| Formula | Space group | Method | Result |
|---|---|---|---|
| actinium(III) oxide | P4₂/nmc, no. 137 | HSE06 hybrid DFT | unit cell volume 813.6 Å³; number of formula units Z 8 |
| ZrHf₂SiO₈ | Cm, no. 8 | DFT (PBE) | conventional cell volume 312.8 Å³; number of formula units Z 2 |
| needle-like strontium hafnium selenide | - | r²SCAN+rVV10 | volume of the unit cell (20 atoms) 521.4 Å³ |
| ZrO2 | P42/nmc | DFT (PBE) | unit cell volume (Z = 2) 69.30 Å³; volume per atom 11.55 Å³ |
| CoMoGe₄ | Pmc2₁, no. 26 | DFT (PBEsol) | volume of the conventional unit cell 175.3 Å³; number of atoms in the cell 12; volume per atom 14.61 Å³ |
| calcium disilicide | P4₂/mnm, no. 136 | DFT (PBEsol) | cell volume 180.4 Å³; number of formula units Z 2 |
| AlTi₃Zr₂ | R-3m, no. 166 | r2SCAN meta-GGA | unit cell volume (hexagonal axes) 344.2 Å³; number of atoms in the cell 18 |
| HfYbP₂ | R-3m, no. 166 | r2SCAN meta-GGA | volume of the conventional unit cell (hexagonal axes) 237.6 Å³; number of atoms in the cell 12; volume per atom 19.80 Å³ |
| Zn₂Pt₂PdO₈ | C2, no. 5 | MACE-MPA-0 (machine-learned potential) | volume of the conventional unit cell (Z = 2) 311.4 Å³; volume per atom 11.98 Å³ |
| PdAs2 | Pa-3 | PET-OMat-S (machine-learned potential) | unit cell volume 224.2 Å³; number of formula units Z 4 |
| AgNi₈ | I4/mmm, no. 139 | EAM (force field) | volume of the conventional unit cell (Z = 2) 210.6 Å³ |
| BeMgSi | P4/nmm, no. 129 | r2SCAN meta-GGA | cell volume (6 atoms) 89.52 Å³ |
| aluminium sulfide | R-3, no. 148 | DFT (PBEsol) | unit cell volume (hexagonal axes, Z = 6) 523.8 Å³ |
| disilver trioxide | Fdd2, no. 43 | r²SCAN+D4 | unit-cell volume (Z = 8) 492.4 Å³ |
| Ga3Al2N2Sb3 | R3m | PBE+D3 | cell volume V (hexagonal axes) 619.9 Å³; number of formula units Z 3; volume per atom 20.66 Å³ |
| ZrClI₃ | P6₃mc, no. 186 | PET-OMAD-S+D3(BJ) (machine-learned potential) | volume of the unit cell (Z = 2) 383.6 Å³ |
| W₂BiErO₉ | Pnma, no. 62 | r2SCAN meta-GGA | conventional cell volume (Z = 4) 706.2 Å³; volume per atom 13.58 Å³ |
| GaGe2InTe5 | P3m1 | rev-vdW-DF2 | volume of the unit cell 253.9 Å³; number of atoms in the cell 9 |
| La₂CF₂ | R-3m, no. 166 | SevenNet-l3i5+D3(BJ) (machine-learned potential) | unit cell volume (hexagonal axes, 15 atoms) 282.8 Å³ |
| GaSrSi | P-6m2, no. 187 | DFT (PBEsol) | unit cell volume (Z = 1) 69.52 Å³ |
| Pt₄Rh | R-3m, no. 166 | DFT (PBEsol) | unit cell volume (hexagonal axes, 15 atoms) 221.1 Å³ |
| lithium persulfide | Fm-3m, no. 225 | BEEF-vdW | volume of the unit cell (8 atoms) 128.0 Å³ |
| ScZr2Sb | I-4 | r2SCAN meta-GGA | unit cell volume 745.6 Å³; number of atoms in the cell 32 |
| Au₂Ac₃ | Pnma, no. 62 | r2SCAN meta-GGA | unit cell volume 690.2 Å³; number of atoms in the cell 20 |
| Al₃GaSb₄ | P3m1, no. 156 | PET-MAD-S 1.6 (machine-learned potential) | unit cell volume 235.1 Å³; number of formula units Z 1 |
| AlLaSi | I4₁md, no. 109 | DFT-LDA | conventional cell volume 262.1 Å³; number of atoms in the cell 12 |
| Pb₃CdSe₂STe | Cm, no. 8 | DFT (PBEsol) | volume of the conventional unit cell (Z = 2) 477.6 Å³; volume per atom 29.85 Å³ |
| Rb₂Sn₂PBi | P3m1, no. 156 | SevenNet-l3i5 (machine-learned potential) | unit cell volume 222.8 Å³; number of formula units Z 1 |
| Pt₃Fe₄ | I4/mmm, no. 139 | DFT (PBEsol) | unit cell volume 184.5 Å³; number of atoms in the cell 14; volume per atom 13.18 Å³ |
| HfTa2Si6 | C222 | DFT (PBEsol) | unit-cell volume (Z = 2) 265.5 Å³ |
| Al₄Rh₆WMo | I4/mmm, no. 139 | r2SCAN meta-GGA | cell volume (24 atoms) 327.1 Å³ |
| zinc cyanamide | R-3m, no. 166 | HSE06 hybrid DFT | cell volume (hexagonal axes) 129.7 Å³; number of atoms in the cell 12 |